First-principles data

Q: What does r2SCAN+rVV10 shifted to the HSE06 gap give for CsLaSnI$_6$ (space group P312, trigonal)?
A: The refractive index extrapolated to infinite wavelength is 2.04, the high-frequency dielectric constant is 4.15, the n(589 nm) is 2.15, the birefringence Δn at long wavelengths is 0.038, the birefringence at a wavelength of 589 nm is 0.064 and the Abbe's number is 11.